AlSiS3 (P-31m, No. 162) | r2SCAN+SOC | SOC-induced valence-band spin splitting: 0.00 meV | valence-band linear Rashba/Dresselhaus spin-splitting coefficient: 0.00 eV Å | magnitude of the conduction-band spin splitting: 0.00 meV | conduction-band spin-splitting constant α: 0.00 eV Å
AgCu3In4Te8 (P1, No. 1) | r2SCAN+SOC | SOC-induced valence-band spin splitting: 0.00 meV | valence-band linear Rashba/Dresselhaus spin-splitting coefficient: 0.15 eV Å | magnitude of the conduction-band spin splitting: 0.00 meV | conduction-band spin-splitting constant α: 0.18 eV Å
Ba3SrMg2Si4O14 (Cm, No. 8) | r2SCAN+SOC | SOC-induced valence-band spin splitting: 13 meV | magnitude of the conduction-band spin splitting: 0.00 meV
Pb3ZrF10 (Cmcm) | r2SCAN+SOC | SOC-induced valence-band spin splitting: 0.00 meV | valence-band linear Rashba/Dresselhaus spin-splitting coefficient: 0.00 eV Å | magnitude of the conduction-band spin splitting: 0.00 meV | conduction-band spin-splitting constant α: 0.00 eV Å
C4H8BrNO2 (P212121) | r2SCAN+SOC | SOC-induced valence-band spin splitting: 28 meV | valence-band linear Rashba/Dresselhaus spin-splitting coefficient: 0.17 eV Å | magnitude of the conduction-band spin splitting: 0.00 meV
In2GaF5 (C2/c, No. 15) | r2SCAN+SOC | SOC-induced valence-band spin splitting: 0.00 meV | valence-band linear Rashba/Dresselhaus spin-splitting coefficient: 0.00 eV Å | magnitude of the conduction-band spin splitting: 0.00 meV | conduction-band spin-splitting constant α: 0.00 eV Å
AgBSe2 (P-1, No. 2) | r2SCAN+SOC | SOC-induced valence-band spin splitting: 0.00 meV | valence-band linear Rashba/Dresselhaus spin-splitting coefficient: 0.00 eV Å | magnitude of the conduction-band spin splitting: 0.00 meV | conduction-band spin-splitting constant α: 0.00 eV Å
Rb6Si2O7 (P21/c, No. 14) | r2SCAN+SOC | SOC-induced valence-band spin splitting: 0.00 meV | valence-band linear Rashba/Dresselhaus spin-splitting coefficient: 0.00 eV Å | magnitude of the conduction-band spin splitting: 0.00 meV | conduction-band spin-splitting constant α: 0.00 eV Å
CsMoO2Cl3 (Imma, No. 74) | r2SCAN+SOC | SOC-induced valence-band spin splitting: 0.00 meV | valence-band linear Rashba/Dresselhaus spin-splitting coefficient: 0.00 eV Å | magnitude of the conduction-band spin splitting: 0.00 meV | conduction-band spin-splitting constant α: 0.00 eV Å
Cs3ZrOF5 (I4mm, No. 107) | r2SCAN+SOC | SOC-induced valence-band spin splitting: 9 meV | magnitude of the conduction-band spin splitting: 0.00 meV
InGaN2 (I-42d, No. 122) | r2SCAN+SOC | SOC-induced valence-band spin splitting: 0.00 meV | magnitude of the conduction-band spin splitting: 0.00 meV
CsAsO3 (P21/c) | r2SCAN+SOC | SOC-induced valence-band spin splitting: 0.00 meV | valence-band linear Rashba/Dresselhaus spin-splitting coefficient: 0.00 eV Å | magnitude of the conduction-band spin splitting: 0.00 meV | conduction-band spin-splitting constant α: 0.00 eV Å